{"formula": "Cu2NiPt", "sg": "No. 119", "xc": "r2SCAN meta-GGA", "ρλ along the c-axis [10⁻¹⁶ Ω m²]": 13.48, "ΔE (vs. P4/mmm phase) [meV atom⁻¹]": 0.72}
{"formula": "CuLaAg", "sg": "No. 129", "case": "in the MgLaCu lattice", "xc": "r2SCAN meta-GGA", "ρλ along the c-axis [10⁻¹⁶ Ω m²]": 27.59}
{"formula": "Al2Au2Y", "sg": "No. 139", "xc": "r2SCAN meta-GGA", "ρλ along the c-axis [10⁻¹⁶ Ω m²]": 13.53}